Calculated properties

| crystal | symmetry | system | functional | third-order anharmonic force in classically sampled thermal configurations as a percent of the harmonic force | percentage of the inverse lifetime of heat-carrying phonons due to four-phonon collisions | tunnelling contribution as a percentage of thermal conductivity |
|---|---|---|---|---|---|---|
| Sr6Te3SeS2 | C2/m | for T = 600 K | r²SCAN+rVV10 | 26 | 13 | 12 |